{"compound": "In3GaP3As", "space_group": "Pm", "system": "(001)-plane biaxial strain: -1.5%", "method": "DFT (r2SCAN)", "minimum optical phonon frequency ω_min at the Γ point (imaginary modes negative) [cm-1]": 56.53}